Calculated properties

Cs2B2S7 (C2/c) by r2SCAN+rVV10 => nearest-neighbour bond length d(B–S) 1.90 Å, nearest-neighbour bond length d(Cs–S) 3.45 Å
La<sub>5</sub>RhGe<sub>2</sub> (Pbam) by DFT-r2SCAN => nearest-neighbour bond length d(La–Rh) 2.84 Å, nearest-neighbour bond length d(La–Ge) 3.18 Å
Tl3NpSb2Se6 (C2/m) by r2SCAN+rVV10 => nearest-neighbour bond length d(Sb–Se) 2.88 Å, nearest-neighbour bond length d(Np–Se) 2.93 Å, nearest-neighbour bond length d(Tl–Se) 3.25 Å
Cs₂CeCo₂O₆ (R3̄m) by r2SCAN+U => nearest-neighbour bond length d(Co–O) 1.76 Å, nearest-neighbour bond length d(Ce–O) 2.26 Å, nearest-neighbour bond length d(Cs–O) 3.24 Å